Calculated properties

Compound & Symmetry & Functional & Result \\
\hline
LiGeVTe3 & P21/m & r2SCAN+rVV10 & calculated least direct gap 0.42 eV; calculated band gap with spin-orbit coupling 0.19 eV \\
corundum-type Co$_{4}$Nb$_{2}$O$_{9}$ & - & r2SCAN+U & calculated least direct gap 2.58 eV \\
tetragonal Cu$_{2}$MnBr$_{4}$ & I$\bar{4}$2m & DFT-HSE06 & calculated least direct gap 2.88 eV \\
monoclinic Rb$_{4}$(O$_{2}$)$_{2}$Cl & P2/m & r2SCAN+rVV10 & calculated least direct gap 0.27 eV \\
monoclinic Ba$_{6}$Sn$_{7}$S$_{20}$ & C2/c & DFT-HSE06 & calculated least direct gap 2.57 eV; calculated band gap with spin-orbit coupling 2.55 eV; calculated least direct gap with spin-orbit coupling 2.55 eV \\
La3NpO4Cl4 & P4mm & DFT-HSE06 & calculated least direct gap 2.94 eV \\
Ra2SrCl6 & Immm & DFT-HSE06 & calculated least direct gap 6.55 eV; calculated band gap with spin-orbit coupling 6.46 eV; calculated least direct gap with spin-orbit coupling 6.54 eV \\
Gd3BiSn4O14 & R-3m & DFT-HSE06 & calculated least direct gap 4.79 eV; calculated band gap with spin-orbit coupling 4.48 eV \\